DFT results

CuBTeSe (Cc, No. 9) by SevenNet-l3i5 (machine-learned potential) => cell volume V (16 atoms) 311.1 Å³
Rb2AgBi (Cmcm, No. 63) by r2SCAN+rVV10 => cell volume V (Z = 4) 615.0 Å³
chalcopyrite AgAlS2 by DFT (r2SCAN) => cell volume V 339.0 Å³, number of formula units Z 4
Sr2ZrNi3Sb4 (P-4m2) by HISS => cell volume V (Z = 1) 221.9 Å³, volume per atom 22.19 Å³